Calculated properties

C6Te2F12 (space group P21/c) | r²SCAN+rVV10 | density: 3.37 g cm⁻³ | decomposition energy (negative if stable): 325 meV per atom | atomization energy per atom: 4.42 eV atom⁻¹
Er4Si3 (space group I-43d) | HSE06 | density: 7.68 g cm⁻³ | decomposition energy (negative if stable): 26 meV per atom
ReHgO3 (space group Pm-3m) | r²SCAN+rVV10 | density: 12.15 g cm⁻³ | decomposition energy (negative if stable): 363 meV per atom | atomization energy per atom: 4.52 eV atom⁻¹ | electronic density of states at the Fermi level N(E_F): 0.57 per eV per atom
a-SiAlOx (Si:Al = 67:33) | r²SCAN+rVV10 (remark: a learned potential made the glass) | density: 2.305 g cm⁻³ | modulus of elasticity: 81.234 GPa | average cation coordination number: 4.042 | average bond length: 1.667 Å | formation energy per atom (E_form): -2.998 eV atom⁻¹